First-principles data

Compound; Symmetry; Theory; Absorption cross section per unit volume of a small sphere in water from 400 to 700 nm [μm²/μm³]; Absorption cross section per unit volume of a small sphere in water from 700 to 1350 nm [μm²/μm³]
Ba4AgTi3O12; Im-3m, no. 229; r2SCAN meta-GGA; 6.1; 20
HfTe3; Cmcm; r²SCAN+rVV10; 13; 4.5
Rh4GeAs3; Pm, no. 6; r2SCAN meta-GGA; 11; 3.9
Mg14InBi; P-6m2; r2SCAN meta-GGA; 6.2; 1.7
Ta2NiB2; P4/mbm, no. 127; r2SCAN meta-GGA; 11; 5.9
Y3Al3Sn2; Cmcm, no. 63; r2SCAN meta-GGA; 13; 5.6
Cu2RhSe2S; C2/m, no. 12; r2SCAN meta-GGA; 21; 5.6
BaIn2Al; Cmcm, no. 63; r2SCAN meta-GGA; 11; 4.7
YNi2Ga3; Cmcm, no. 63; r2SCAN meta-GGA; 15; 5.6
CaInSn; P21/c, no. 14; r2SCAN meta-GGA; 10; 2.6
LaAuZn4; Cmcm; r2SCAN meta-GGA; 20; 3.3
SrLaY2S4; P2/m, no. 10; r2SCAN meta-GGA; 45; 13
Fe2Co5Ni; I4/mmm, no. 139; r2SCAN meta-GGA; 14; 4.3
Mo2Rh2Pt5; C2/m, no. 12; r2SCAN meta-GGA; 7.0; 2.3
Ti2NbIn; P4/mmm, no. 123; r2SCAN meta-GGA; 12; 5.2
NbMnRuAl; F-43m; r2SCAN meta-GGA; 9.6; 4.6
CaAg3Ga2; P6/mmm, no. 191; r2SCAN meta-GGA; 22; 3.9
ordered BaPd3As0.5P0.5; R-3m, no. 166; r2SCAN meta-GGA; 19; 7.1
NbV2Co9; P4/mmm, no. 123; r2SCAN meta-GGA; 6.9; 2.2
Au4Bi3Sb; Pm-3m, no. 221; r²SCAN+rVV10; 6.9; 2.2
RuAu5Zn6; Cmmm; r2SCAN meta-GGA; 18; 3.9
Hf4ZrIn; C2/m; r2SCAN meta-GGA; 16; 4.8
Ac3GeSe2; Immm, no. 71; r²SCAN+rVV10; 14; 13
Sr2RhSi; Amm2; r2SCAN meta-GGA; 23; 5.3
Ti3Se2; I4/mmm; r²SCAN+rVV10; 12; 6.4
Ca3Pt8Ge; R3m; r2SCAN meta-GGA; 15; 5.8
Zr4RhGe; I422, no. 97; r2SCAN meta-GGA; 16; 3.9
Ba2Mg4AuGe3; P-4m2, no. 115; r2SCAN meta-GGA; 13; 8.1
Pt2Sb; Aea2, no. 41; r2SCAN meta-GGA; 13; 4.3
HfFeNiAl; F-43m, no. 216; r2SCAN meta-GGA; 15; 6.6
Sr3Ge5; P-62m, no. 189; r2SCAN meta-GGA; 12; 7.6
HfTaCo4; F-43m, no. 216; r2SCAN meta-GGA; 11; 3.4